Computed values

At the PBEsol+DMFT at 600 K with a fixed double counting level, δ-Ni<sub>3</sub>Sb shows a relative DMFT spectral weight of the magnetic ions at the poorer gap edge (taken as 0 for no gap or a gap set by a wide band) of 0.00 %.